DFT results

DFT (r2SCAN) gives NbMoW2 [P4/mmm, no. 123] a unit cell volume (Z = 1) of 65.02 Å³ and a volume per atom of 16.26 Å³. PET-MAD-S 1.6 (machine-learned potential) gives GaAl2As2Sb [P3m1, no. 156] a unit cell volume (6 atoms) of 150.0 Å³. rev-vdW-DF2 predicts that TiPt2S2Se4 [P-3m1, no. 164] has a unit cell volume (Z = 1) of 185.4 Å³ and a volume per atom of 20.60 Å³. r2SCAN+rVV10 predicts that RhC2O5 [Pbam, no. 55] has a unit cell volume of 383.7 Å³ and a number of atoms in the cell of 32. GFN1-xTB (tight binding) gives 2H-tungsten disulphide [P6_3/mmc, no. 194] a unit cell volume (Z = 2) of 102.5 Å³ and a volume per atom of 17.08 Å³. DFT (r2SCAN) gives Sc2Rh9Zn9 [C2/m] a unit cell volume of 556.8 Å³, a number of atoms in the cell of 40 and a volume per atom of 13.92 Å³. DFT (r2SCAN) predicts that Sc3Ir2Cu [P4/mmm, no. 123] has a unit cell volume (Z = 1) of 100.4 Å³. PET-OMat-S (machine-learned potential) gives ordered InGaBiAs0.5Sb0.5 [C2, no. 5] a unit cell volume (16 atoms) of 530.7 Å³. DFT (PBEsol) predicts that SiGeC2 [P3m1, no. 156] has a unit cell volume of 177.6 Å³ and a number of formula units Z of 4. DFT (r2SCAN) predicts that Ba4B11O20F [Cmc2_1, no. 36] has a unit cell volume of 1748 Å³ and a number of formula units Z of 4. LAK gives Ti6AlTlN2 [Fm-3m] a unit cell volume of 591.3 Å³ and a number of atoms in the cell of 40. PET-OMat-S (machine-learned potential) gives Ni3In2Te2 [C2/m, no. 12] a unit cell volume of 276.5 Å³ and a number of atoms in the cell of 14. r2SCAN+D3(BJ) gives Ta4ReSe10 [Cm, no. 8] a unit cell volume (Z = 2) of 646.4 Å³ and a volume per atom of 21.55 Å³. DFT (r2SCAN) predicts that KBa3NbO6 [R-3c, no. 167] has a unit cell volume (hexagonal axes) of 1147 Å³ and a number of formula units Z of 6. r2SCAN+SOC gives YScAu2Ga2 [P-3m1, no. 164] a unit cell volume of 116.8 Å³ and a number of formula units Z of 1. DFT (r2SCAN) predicts that PdCu3 [P6_3/mmc, no. 194] has a unit cell volume of 99.04 Å³, a number of atoms in the cell of 8 and a volume per atom of 12.38 Å³. mBEEF gives PtSe [P6_3/mmc, no. 194] a unit cell volume (4 atoms) of 72.06 Å³ and a volume per atom of 18.01 Å³. DFT (r2SCAN) gives Ca7InN4 [Pbam, no. 55] a unit cell volume of 501.8 Å³ and a number of formula units Z of 2. r2SCAN+rVV10 gives Se4O4 [I4] a unit cell volume of 341.9 Å³ and a number of atoms in the cell of 16. PET-OMAD-S (machine-learned potential) gives GaAl4P5 [Imm2, no. 44] a unit cell volume of 408.0 Å³ and a number of formula units Z of 2. DFT (r2SCAN) gives Sc3Zr3TaN8 [R-3m, no. 166] a unit cell volume (hexagonal axes) of 550.4 Å³ and a number of atoms in the cell of 45. r2SCAN+rVV10 gives YIn3Te4 [Pm-3m, no. 221] a unit cell volume of 245.7 Å³ and a number of atoms in the cell of 8. optPBE-vdW predicts that PdGeS4 [P2/m, no. 10] has a unit cell volume (6 atoms) of 124.4 Å³ and a volume per atom of 20.73 Å³. DFT (r2SCAN) predicts that Sc4IrCo2 [R-3m, no. 166] has a unit cell volume (hexagonal axes, 21 atoms) of 363.8 Å³. PET-OMat-S+D3(BJ) (machine-learned potential) gives cadmium(II) chloride [R-3m, no. 166] a unit cell volume (hexagonal axes) of 226.7 Å³ and a number of formula units Z of 3. DFT (r2SCAN) gives Pb4CdSe2Te3 [Cm] a unit cell volume of 626.2 Å³ and a number of formula units Z of 2. DFT (r2SCAN) gives Zr6Sb2P [P-62m, no. 189] a unit cell volume of 191.8 Å³, a number of formula units Z of 1 and a volume per atom of 21.31 Å³. r2SCAN+D3(BJ) predicts that 1T-NbTe2 [P-3m1] has a unit cell volume (Z = 1) of 80.45 Å³ and a volume per atom of 26.82 Å³. PET-MAD-S 1.6 (machine-learned potential) gives Heusler LiAg2Sn [Fm-3m] a unit cell volume (Z = 4) of 289.4 Å³ and a volume per atom of 18.09 Å³. RPBE+D3 predicts that GeSSe [P3m1] has a unit cell volume of 66.22 Å³, a number of formula units Z of 1 and a volume per atom of 22.07 Å³. DFT (r2SCAN) gives YNiPt [P6_3/mmc, no. 194] a unit cell volume (Z = 2) of 113.3 Å³. hybrid DFT (HSE06) predicts that MgCd2Sn2S5 [R-3m, no. 166] has a unit cell volume (hexagonal axes, 30 atoms) of 643.5 Å³ and a volume per atom of 21.45 Å³.